{"compound": "CaBe2N2", "space_group": "I4/mcm", "method": "TASK", "calculated excess of the least direct gap over the band gap in TASK [eV]": 0.11}